{"formula": "KNa₂CrO₄", "sg": "I-42m, tetragonal", "xc": "r2SCAN+U", "net magnetic moment [μB per formula unit]": 0.00}